Simulation summary

Calculations on RbTlCl$_4$ (I4$_1$/a) with r2SCAN+rVV10 yield a volume of the unit cell of 762.0 Å³ and a number of atoms in the cell of 24.
With HSE06, we obtain for CoInO4 (P21/c) a volume of the unit cell of 123.0 Å³ and a number of atoms in the cell of 12.
Calculations on YAu$_5$ (F$\bar{4}$3m) with r2SCAN yield a conventional cell volume (24 atoms) of 466.9 Å³ and a volume per atom of 19.45 Å³.
With PET-OMat-S (machine-learned potential), we obtain for Cr$_2$PdTe$_6$ (P$\bar{3}$1m) a unit cell volume of 234.8 Å³ and a number of atoms in the cell of 9.
With r2SCAN+U+rVV10, we obtain for NdNi2SbO6 (P-1) a volume of the unit cell of 470.0 Å³ and a number of atoms in the cell of 40.
With PBEsol, we obtain for SrScGa8 (C2/m) a cell volume (Z = 2) of 391.1 Å³ and a volume per atom of 19.55 Å³.
With PBEsol, we obtain for CoNiGa$_2$Ge$_2$ (P$\bar{4}$m2) a conventional cell volume of 84.69 Å³ and a number of formula units Z of 1.
Calculations on Rh$_3$In$_5$Te$_2$ (I$\bar{4}$3m) with PBEsol yield a volume of the conventional unit cell of 825.6 Å³ and a number of atoms in the cell of 40.